* alpha-tin monoselenide: r2SCAN+rVV10 cell volume V 217.4 Å³, number of formula units Z 4
* ZnTlCsBr<sub>4</sub> (P2<sub>1</sub>/m): r2SCAN+rVV10 unit cell volume (14 atoms) 473.5 Å³
* ZrGeO4 (I41/a): LDA cell volume V (Z = 4) 243.4 Å³
* PtMg<sub>2</sub>Ra (Cmcm): r2SCAN+rVV10 volume of the unit cell 442.4 Å³, number of atoms in the cell 16
* CsCl-type strontium telluride (Pm-3m): PET-MAD-S 1.6 (machine-learned potential) unit cell volume 67.50 Å³, number of atoms in the cell 2
* nickel metavanadate (P-31m): r2SCAN+U volume of the unit cell (9 atoms) 88.20 Å³
* AlB<sub>2</sub>N<sub>2</sub>P (P3m1): rev-vdW-DF2 volume of the conventional unit cell 55.34 Å³, number of formula units Z 1, volume per atom 9.224 Å³
* barium gallate (Ama2): r²SCAN unit cell volume (28 atoms) 441.9 Å³, volume per atom 15.78 Å³
* AlGa<sub>2</sub>CdLa (I-4m2): BEEF-vdW volume of the unit cell (10 atoms) 221.3 Å³
* HgCdSTe (R3m): PBEsol cell volume V (hexagonal axes) 354.5 Å³, number of formula units Z 3
* ScInSe3 (Fddd): HSE06 unit cell volume 2036 Å³, number of formula units Z 16
* lithium thiogallate (I-42d): PBEsol (remark: doubtful) conventional cell volume (Z = 4) 315.1 Å³, volume per atom 19.70 Å³
* Na<sub>2</sub>GeTeO<sub>6</sub> (R3): PBE cell volume (hexagonal axes, 30 atoms) 378.6 Å³
* Al<sub>2</sub>MgTe<sub>4</sub> (R-3m): vdW-DF3-opt2 volume of the conventional unit cell (hexagonal axes) 650.6 Å³, number of atoms in the cell 21
* Zr<sub>3</sub>HfO<sub>8</sub> (C222): PBE cell volume V (24 atoms) 348.8 Å³, volume per atom 14.53 Å³
* InLa<sub>5</sub>S<sub>8</sub> (I-4): r²SCAN unit cell volume (Z = 2) 686.0 Å³
* CuPtSc (I4mm): PBEsol volume of the unit cell (Z = 2) 93.58 Å³
* CoSbS (P213): PBEsol unit cell volume 190.6 Å³, number of formula units Z 4
* Mg<sub>2</sub>SrO<sub>3</sub> (P-3m1): r²SCAN unit cell volume (Z = 1) 69.84 Å³
* ZrPbIn<sub>2</sub>O<sub>6</sub> (R3): PBEsol unit cell volume (hexagonal axes, 30 atoms) 412.3 Å³
* Na2BaMnO4F (I4/mcm): r²SCAN conventional cell volume (36 atoms) 502.2 Å³
* SnCo<sub>3</sub>Cu<sub>2</sub>S<sub>8</sub> (R-3m): r2SCAN+rVV10 unit-cell volume (hexagonal axes) 680.4 Å³, number of atoms in the cell 42, volume per atom 16.20 Å³
* TiMnCl<sub>6</sub> (R-3): HSE06 volume of the conventional unit cell (hexagonal axes) 558.0 Å³, number of formula units Z 3
* zinc germanate (R-3): vdW-DF3-opt2 cell volume (hexagonal axes) 1700 Å³, number of atoms in the cell 126